DFT results

Sc2Hf3GaSb3 in P63/mcm, no. 193
functional: r²SCAN+rVV10
net moment: 0.00 μB/formula unit

KB2H7 in Pbca, no. 61
functional: r2SCAN
net moment: 0.00 μB/formula unit

NdIr2PtB2 in Cmmm
functional: r²SCAN+rVV10
remark: 4f moments left out
net moment: 0.00 μB/formula unit

Bi2ThSbO4F5 in P21/m, no. 11
functional: r2SCAN
net moment: 0.00 μB/formula unit

Dy2O3 in P-3m1, no. 164
functional: r2SCAN
remark: 4f moments left out
net moment: 0.00 μB/formula unit

Ni6RhCu in Fmmm, no. 69
functional: r2SCAN
net moment: 5.22 μB/formula unit

Ba3Sr2F10 in R-3m
functional: r2SCAN
net moment: 0.00 μB/formula unit

Nd4Sb3 in I-43d, no. 220
functional: r²SCAN+rVV10
remark: 4f moments left out
net moment: 0.00 μB/formula unit

FeIr2Al8 in Immm, no. 71
functional: r2SCAN
net moment: 0.00 μB/formula unit

ThAu2In in Fm-3m, no. 225
functional: PBEsol
net moment: 0.00 μB/formula unit

Co3Ni5 in P2/m, no. 10
functional: PBEsol
net moment: 8.17 μB/formula unit

LaBiO3 in R3c, no. 161
functional: HSE06
net moment: 0.00 μB/formula unit

AuMnO2 in R-3m, no. 166
functional: HSE06
remark: another spin order may be lower
net moment: 4.0 μB/formula unit

jimboite (Mn3(BO3)2)
functional: r²SCAN+U
remark: the magnetic order is undecided
net moment: 0.00 μB/formula unit

CuMnO2 in P-1, no. 2
functional: mBJ
net moment: 0.00 μB/formula unit

KNaMg2F6 in Fm-3m, no. 225
functional: r2SCAN
net moment: 0.00 μB/formula unit

GeO2 in Ibam, no. 72
functional: r2SCAN
net moment: 0.00 μB/formula unit

Sr4EuCl10 in I4/mmm, no. 139
functional: r²SCAN+rVV10
net moment: 7.00 μB/formula unit

CdSb2O4 in P42/mbc, no. 135
functional: r2SCAN
net moment: 0.00 μB/formula unit

Nd2Sn2O7 in P21/c, no. 14
functional: r2SCAN
remark: 4f moments left out
net moment: 0.00 μB/formula unit

rutile MoO2 in P42/mnm
functional: PBEsol
net moment: 1.85 μB/formula unit

Co4Al3Ge in Pmmm, no. 47
functional: r2SCAN
net moment: 0.00 μB/formula unit

Ni4B in R-3m, no. 166
functional: MS-B86bl
remark: another spin order may be lower
net moment: 0.97 μB/formula unit

CuAt2O6 in P21, no. 4
functional: r²SCAN+U
net moment: 0.00 μB/formula unit

AlB2 in P6/mmm, no. 191
functional: r2SCAN
net moment: 0.00 μB/formula unit

hexagonal Laves phase ZrAl2
functional: PBE
net moment: 0.00 μB/formula unit

KPbPu2Cl8 in P2/m
functional: r²SCAN+U
net moment: 11.00 μB/formula unit

Nd2O2S in P-3m1, no. 164
functional: HSE06
remark: 4f moments left out
net moment: 0.00 μB/formula unit

AgMnCl4 in R-3, no. 148
functional: r²SCAN+U
net moment: 4.00 μB/formula unit

MoCoGa in I4mm, no. 107
functional: r2SCAN
remark: other calculations of this phase find no net moment
net moment: 0.71 μB/formula unit

Ba3TiSnS7 in P63, no. 173
functional: r²SCAN+rVV10
net moment: 0.00 μB/formula unit

Cs3Ac2Cl9 in R3m
functional: PBE
net moment: 0.00 μB/formula unit